Simulation summary

* TiCr2/Ge(110) Schottky junction: r²SCAN with HSE06 band edges (remark: this method failed its lab check) electron barrier 0.48 eV, hole barrier 0.18 eV
* rhombohedral ZnPdF6(01-12) covered by cubic TaIr3(111): r²SCAN+rVV10 with HSE06 band edges (remark: this method failed a lab check: a barrier's change between two metals on one substrate) electron barrier 0.55 eV, hole barrier 3.35 eV
* orthorhombic CoAsS(010) covered by cubic ThTe(100): r²SCAN+rVV10 with HSE06 band edges (remark: this method failed a lab check: a barrier's change between two metals on one substrate) electron barrier 0.55 eV, hole barrier 1.23 eV
* Fd-3m ZrW2(110) on Pm-3m RbHgF3(110): r²SCAN+rVV10 with HSE06 band edges (remark: this method failed a lab check: a barrier's change between two metals on one substrate) electron barrier -0.05 eV, hole barrier 2.28 eV
* ScGa on diamond(001): r²SCAN with HSE06 band edges (remark: this method failed its lab check) electron barrier 3.96 eV, hole barrier 1.34 eV
* tetragonal KN3(112) covered by orthorhombic BaPd(010): r²SCAN+rVV10 with HSE06 band edges (remark: this method failed a lab check: a barrier's change between two metals on one substrate) electron barrier 1.11 eV, hole barrier 4.41 eV
* Nb(110) on HfO2(−111) (baddeleyite structure): r²SCAN+rVV10 with HSE06 band edges electron barrier 1.66 eV
* TiIr/ZnS(110) Schottky junction: r²SCAN with HSE06 band edges (remark: this method failed its lab check) electron barrier 1.39 eV, hole barrier 1.96 eV
* Hf/InAs(110) Schottky junction: r²SCAN with HSE06 band edges (remark: this method failed a lab check: a barrier's change between two contacts on one III–V crystal; this method failed a lab check: a barrier's change between two nitrides or other such compounds on Si or Ge) electron barrier -0.420 eV, hole barrier 0.669 eV
* cubic DyNiSb(100) covered by cubic ZrN(100): r²SCAN+rVV10 with HSE06 band edges (remark: this method failed a lab check: a barrier's change between two metals on one substrate; 4f levels left out) electron barrier -0.0112 eV, hole barrier 0.443 eV
* Sb(0001) on NaCl(110) (rock salt structure): r²SCAN+rVV10 with HSE06 band edges electron barrier 3.34 eV
* Rh2Si on Ge(111): r²SCAN with HSE06 band edges electron barrier 0.665 eV, hole barrier -0.0128 eV
* R-3m PtCoO2(0001) on P63/mmc BN(0001): r²SCAN+rVV10 with HSE06 band edges (remark: this method failed a lab check: a barrier's change between two metals on one substrate) electron barrier 2.41 eV, hole barrier 3.11 eV
* cubic AgCl(100) covered by cubic YB6(110): r²SCAN+rVV10 with HSE06 band edges (remark: this method failed a lab check: a barrier's change between two metals on one substrate) electron barrier 0.23 eV, hole barrier 2.13 eV
* rhombohedral B(10-11) covered by hexagonal Zr(0001): r²SCAN+rVV10 with HSE06 band edges (remark: this method failed a lab check: a barrier's change between two metals on one substrate) electron barrier 1.11 eV, hole barrier 0.944 eV
* TaN/SiGe(110) Schottky junction: r²SCAN with HSE06 band edges (remark: this method failed a lab check: a barrier's change between two nitrides or other such compounds on Si or Ge) electron barrier 0.693 eV, hole barrier 0.341 eV